## CsGd2RbSe4 [P2/m, No. 10]
MS-PBEl results
remark: another spin order may be lower
net magnetic moment: 14.0 μB per formula unit

## ScZr2FeCu2Al3 [Amm2]
DFT-r2SCAN results
net magnetic moment: 0.00 μB per formula unit

## Be3CrLiS5 [P3m1, No. 156]
DFT-PBE results
net magnetic moment: 0.00 μB per formula unit

## Sc5HfN6 [C2/m]
DFT-r2SCAN results
net magnetic moment: 0.00 μB per formula unit

## O6Rb2SiTe [P-31c, No. 163]
r2SCAN+rVV10 results
net magnetic moment: 0.00 μB per formula unit

## O6Sc4Sr [Cmcm, No. 63]
DFT-r2SCAN results
net magnetic moment: 0.00 μB per formula unit

## C2In3 [P-3m1, No. 164]
DFT-r2SCAN results
net magnetic moment: 0.00 μB per formula unit

## vacancy-ordered double perovskite Cl6Cs2Mo
DFT-PBE results
net magnetic moment: 2.00 μB per formula unit